Computed values

crystal & symmetry & method & result \\
\hline
In₃AlP₂Sb₂ & #156 & MS0 & unit cell volume (8 atoms) 228.9 Å³; volume per atom 28.61 Å³ \\
PtCu & #221 & HISS & unit cell volume (Z = 1) 26.82 Å³; volume per atom 13.41 Å³ \\
FeNi2CuN & P4/mmm & DFT-r2SCAN & unit cell volume (5 atoms) 52.25 Å³ \\
Sc₄N₃S & #166 & DFT-r2SCAN & unit cell volume (hexagonal axes) 307.4 Å³; number of formula units Z 3 \\
Rb₂CuAuI₄Br₂ & #69 & DFT-HSE06 & unit cell volume 1569 Å³; number of formula units Z 4 \\
MgZrPtAg & F-43m & r2SCAN+SOC & unit cell volume 287.1 Å³; number of atoms in the cell 16 \\
Li₂TaAsO₆ & #83 & DFT-PBE & unit cell volume (10 atoms) 105.1 Å³ \\
Rb2MoOCl5 & I4mm & DFT-HSE06 & unit cell volume (18 atoms) 517.5 Å³ \\
GaN & - & AM05 & unit cell volume 45.37 Å³; number of formula units Z 2 \\
Ti₂AlC & #166 & DFT (LDA) & unit cell volume (hexagonal axes, Z = 3) 160.2 Å³ \\
AlSbSeTe₂ & #160 & rev-vdW-DF2 & unit cell volume (hexagonal axes) 418.3 Å³; number of formula units Z 3 \\
MgRuCuSi & #216 & SevenNet-0 (machine-learned potential) & unit cell volume (16 atoms) 210.7 Å³; volume per atom 13.17 Å³ \\